DFT results

Within r2SCAN+rVV10, In$_{3}$SCl$_{7}$ (P3m1) is found to have an electron density-of-states effective mass of 0.42 m0, a conduction band effective density of states N$_{c}$ at 300 K of 6.8e+18 cm^-3, an energy separation to the next conduction band of 0.36 eV, a m$_{h}$ of 6.7 m0, a m$_{h}$* (DOS) of 11 m0 and an effective density of states for holes at T = 300 K of 8.6e+20 cm^-3.